Computed values

Formula & Space group & Method & Volume [Å^3/atom] \\
\hline
PdGeSb₂S₆ & R3̄m & r²SCAN+rVV10 & 21.1 \\